DFT results

- Sc2O2Se [#164]: r2SCAN volume of the conventional unit cell (5 atoms) 71.60 Å³